Calculated properties

r²SCAN gives recoil-free γ-ray resonance absorption by iridium-193 in Ir2 O1 Y6 [P21/c] an iridium isomer shift referenced to metallic iridium of 2.54 mm/s.